We ran HSEsol on FeNi4Ge3 (iron nickel germanide) (P4/mmm) (remark: doubtful) and found that its volume of the conventional unit cell is 95.78 Å³ and its number of atoms in the cell is 8.
We ran PBE+U on Na2Li3Fe5O10 (sodium lithium iron oxide) (P-1) and found that its unit cell volume (20 atoms) is 202.4 Å³ and its volume per atom is 10.12 Å³.
We ran r2SCANh on O2Ti-II (Pbcn) and found that its cell volume V is 121.4 Å³ and its number of atoms in the cell is 12.
We ran HISS on Mg2PbSiSb4 (I-4) and found that its unit cell volume is 521.7 Å³ and its number of atoms in the cell is 16.
We ran DFT-r2SCAN on CoRhIO6 (P-31c) and found that its cell volume V is 198.4 Å³ and its number of atoms in the cell is 18.
When intermetallic Y3Au2Cd3 (P-62m) is calculated with SG4, the unit cell volume is 186.2 Å³ and the number of atoms in the cell is 8.
We ran DFT-r2SCAN on δ′-NNb and found that its unit-cell volume is 42.64 Å³, its number of atoms in the cell is 4 and its volume per atom is 10.66 Å³.
We ran rev-vdW-DF2 on Ga2GeTe4 (R-3m) and found that its cell volume (hexagonal axes) is 571.3 Å³ and its number of atoms in the cell is 21.
We ran DFT-PBEsol on InLiMn2O4 (indium lithium manganese oxide) (Pmm2) and found that its cell volume is 86.64 Å³ and its number of formula units Z is 1.
When Li2MnF6 (lithium manganese fluoride) (P6222) is calculated with DFT-r2SCAN, the cell volume V (Z = 3) is 661.2 Å³.
When intermetallic Ca2HgSn (Fm-3m) is calculated with WC, the conventional cell volume (Z = 4) is 425.9 Å³ and the volume per atom is 26.62 Å³.
We ran r2SCAN+rVV10 on NbSeSCl2 (C2/m) and found that its unit cell volume is 451.4 Å³ and its number of formula units Z is 4.
When Ta2Fe2O6F (Imma) is calculated with PBE+U, the unit cell volume (Z = 4) is 523.6 Å³.
When intermetallic TiNb3Co8Al4 (Pm-3m) is calculated with DFT-PBEsol, the conventional cell volume (Z = 1) is 201.2 Å³ and the volume per atom is 12.58 Å³.
When Ca2Ta2O7 (calcium tantalum oxide) (C2) is calculated with PBE+D3, the cell volume is 3989 Å³ and the number of atoms in the cell is 308.
When HgS2SeZn2 (Cm) is calculated with DFT-r2SCAN, the unit cell volume (12 atoms) is 270.3 Å³.